r²SCAN run on BaSrMgZnN in Pmmm finished: cell volume = 388.2 Å³, number of formula units Z = 3, volume per atom = 25.88 Å³
MACE-MPA-0 (machine-learned potential) run on HfCr2N in P4/nmm finished: cell volume = 96.52 Å³, number of formula units Z = 2
PBE+U run on Ba₃Cr₂SnO₉ in P6₃mc, hexagonal finished: cell volume = 414.6 Å³, number of formula units Z = 2
GGA-PBEsol run on VAu4 in Fmmm finished: cell volume = 323.6 Å³, number of atoms in the cell = 20
GGA-PBEsol run on Al3AgSn in Cm finished: cell volume = 185.8 Å³, number of atoms in the cell = 10
r2SCAN+U run on Mn₂Ta₂O₉ in P1, triclinic finished: cell volume (Z = 1) = 143.4 Å³
GGA-PBEsol run on Sn₃GeSi₂ in I4̄m2, tetragonal (remark: doubtful: it relaxed to a cell whose proportions differ from the given one's by over 8%) finished: cell volume (12 atoms) = 329.4 Å³, volume per atom = 27.45 Å³
r²SCAN run on Co2Ag2CuRh in C2/m finished: cell volume (24 atoms) = 336.5 Å³
r²SCAN run on LaCoMnO₆ in P312, trigonal finished: cell volume = 107.5 Å³, number of formula units Z = 1
LDA run on PdPb₂ in I4/mcm, tetragonal finished: cell volume (Z = 4) = 267.4 Å³
PET-OMat-S (machine-learned potential) run on Hf₂Ti₃N₅ in I4/mmm, tetragonal finished: cell volume = 211.3 Å³, number of formula units Z = 2
LDA run on Ge₂Sb₂O in Cmc2₁, orthorhombic (remark: doubtful: it relaxed to a cell whose proportions differ from the given one's by over 8%) finished: cell volume (Z = 4) = 456.6 Å³, volume per atom = 22.83 Å³